* InTiNi2 (P4/mmm): DFT (r2SCAN) Fermi-level DOS projected onto Ni 3d orbitals (per eV per Ni atom) 0.39, Fermi-level DOS projected onto Ti 3d orbitals (per eV per Ti atom) 0.65, Fermi-level DOS projected onto In 5s orbitals (per eV per In atom) 0.050, Fermi-level DOS projected onto In 5p orbitals (per eV per In atom) 0.27
* Pd3La4Sb8 (P-4m2): r2SCAN+rVV10 Fermi-level DOS projected onto La 5d orbitals (per eV per La atom) 0.59, Fermi-level DOS projected onto La 4f orbitals (per eV per La atom) 0.12, Fermi-level DOS projected onto Pd 4d orbitals (per eV per Pd atom) 0.55, Fermi-level DOS projected onto Sb 5s orbitals (per eV per Sb atom) 0.028, Fermi-level DOS projected onto Sb 5p orbitals (per eV per Sb atom) 0.56
* ZnMnLa4 (C2/m): DFT (r2SCAN) Fermi-level DOS projected onto La 5d orbitals (per eV per La atom) 1.03, Fermi-level DOS projected onto La 4f orbitals (per eV per La atom) 0.11, Fermi-level DOS projected onto Mn 3d orbitals (per eV per Mn atom) 0.57, Fermi-level DOS projected onto Zn 3d orbitals (per eV per Zn atom) 0.016
* RuNi4Fe (P-1): DFT (r2SCAN) Fermi-level DOS projected onto Fe 3d orbitals (per eV per Fe atom) 0.57, Fermi-level DOS projected onto Ni 3d orbitals (per eV per Ni atom) 0.81, Fermi-level DOS projected onto Ru 4d orbitals (per eV per Ru atom) 1.25
* AlZnLa2 (P4/mmm): DFT (r2SCAN) Fermi-level DOS projected onto La 5d orbitals (per eV per La atom) 1.16, Fermi-level DOS projected onto La 4f orbitals (per eV per La atom) 0.15, Fermi-level DOS projected onto Zn 3d orbitals (per eV per Zn atom) 0.018, Fermi-level DOS projected onto Al 3p orbitals (per eV per Al atom) 0.63
* GaRuFeTi (I-4m2): DFT (r2SCAN) Fermi-level DOS projected onto Ti 3d orbitals (per eV per Ti atom) 0.16, Fermi-level DOS projected onto Fe 3d orbitals (per eV per Fe atom) 0.59, Fermi-level DOS projected onto Ru 4d orbitals (per eV per Ru atom) 0.18, Fermi-level DOS projected onto Ga 4s orbitals (per eV per Ga atom) 0.004, Fermi-level DOS projected onto Ga 4p orbitals (per eV per Ga atom) 0.049
* In3PtSc3Ge2 (P-62m): DFT (r2SCAN) Fermi-level DOS projected onto Sc 3d orbitals (per eV per Sc atom) 1.00, Fermi-level DOS projected onto Pt 5d orbitals (per eV per Pt atom) 0.41, Fermi-level DOS projected onto In 5s orbitals (per eV per In atom) 0.076, Fermi-level DOS projected onto In 5p orbitals (per eV per In atom) 0.30, Fermi-level DOS projected onto Ge 4s orbitals (per eV per Ge atom) 0.064, Fermi-level DOS projected onto Ge 4p orbitals (per eV per Ge atom) 0.17
* GaRhTi (P-62m): DFT (r2SCAN) Fermi-level DOS projected onto Ti 3d orbitals (per eV per Ti atom) 0.55, Fermi-level DOS projected onto Rh 4d orbitals (per eV per Rh atom) 0.14, Fermi-level DOS projected onto Ga 4s orbitals (per eV per Ga atom) 0.009, Fermi-level DOS projected onto Ga 4p orbitals (per eV per Ga atom) 0.12
* Pt3RhLa2Ge4 (P-4m2): DFT (r2SCAN) Fermi-level DOS projected onto La 5d orbitals (per eV per La atom) 0.64, Fermi-level DOS projected onto La 4f orbitals (per eV per La atom) 0.084, Fermi-level DOS projected onto Rh 4d orbitals (per eV per Rh atom) 0.83, Fermi-level DOS projected onto Pt 5d orbitals (per eV per Pt atom) 0.30, Fermi-level DOS projected onto Ge 4s orbitals (per eV per Ge atom) 0.053, Fermi-level DOS projected onto Ge 4p orbitals (per eV per Ge atom) 0.34
* Pa2CH2 (P-3m1): DFT (r2SCAN) Fermi-level DOS projected onto Pa 6d orbitals (per eV per Pa atom) 0.29, Fermi-level DOS projected onto Pa 5f orbitals (per eV per Pa atom) 0.87, Fermi-level DOS projected onto C 2p orbitals (per eV per C atom) 0.10, Fermi-level DOS projected onto H 1s orbitals (per eV per H atom) 0.009
* MnMoNbTa (F-43m): DFT (r2SCAN) Fermi-level DOS projected onto Ta 5d orbitals (per eV per Ta atom) 0.19, Fermi-level DOS projected onto Nb 4d orbitals (per eV per Nb atom) 0.20, Fermi-level DOS projected onto Mo 4d orbitals (per eV per Mo atom) 0.26, Fermi-level DOS projected onto Mn 3d orbitals (per eV per Mn atom) 0.45
* La3Sc7Ir4 (C2/m): DFT (r2SCAN) Fermi-level DOS projected onto La 5d orbitals (per eV per La atom) 1.12, Fermi-level DOS projected onto La 4f orbitals (per eV per La atom) 0.093, Fermi-level DOS projected onto Sc 3d orbitals (per eV per Sc atom) 0.96, Fermi-level DOS projected onto Ir 5d orbitals (per eV per Ir atom) 0.18
* Sn2AlTi8 (C2/m): DFT (r2SCAN) Fermi-level DOS projected onto Ti 3d orbitals (per eV per Ti atom) 0.84, Fermi-level DOS projected onto Al 3p orbitals (per eV per Al atom) 0.13, Fermi-level DOS projected onto Sn 5s orbitals (per eV per Sn atom) 0.019, Fermi-level DOS projected onto Sn 5p orbitals (per eV per Sn atom) 0.15
* Ni9Ca2Sr (R-3m): DFT (r2SCAN) Fermi-level DOS projected onto Sr 4d orbitals (per eV per Sr atom) 0.18, Fermi-level DOS projected onto Ca 3d orbitals (per eV per Ca atom) 0.15, Fermi-level DOS projected onto Ni 3d orbitals (per eV per Ni atom) 0.74
* YPt2GaGe (P4/nmm): DFT (r2SCAN) Fermi-level DOS projected onto Y 4d orbitals (per eV per Y atom) 0.64, Fermi-level DOS projected onto Pt 5d orbitals (per eV per Pt atom) 0.34, Fermi-level DOS projected onto Ga 4s orbitals (per eV per Ga atom) 0.025, Fermi-level DOS projected onto Ga 4p orbitals (per eV per Ga atom) 0.38, Fermi-level DOS projected onto Ge 4s orbitals (per eV per Ge atom) 0.11, Fermi-level DOS projected onto Ge 4p orbitals (per eV per Ge atom) 0.25
* Ir2NdSi2 (P4/nmm): DFT (r2SCAN) Fermi-level DOS projected onto Nd 5d orbitals (per eV per Nd atom) 0.66, Fermi-level DOS projected onto Ir 5d orbitals (per eV per Ir atom) 0.40, Fermi-level DOS projected onto Si 3p orbitals (per eV per Si atom) 0.34